{"formula": "Fr2KLaI6", "sg": "#225", "xc": "PBEsol", "unit-cell volume [Å³]": 2085, "number of atoms in the cell": 40, "volume per atom [Å³]": 52.12}
{"formula": "FeOsO4", "sg": "#65", "xc": "r2SCAN", "unit-cell volume [Å³]": 126.6, "number of formula units Z": 2}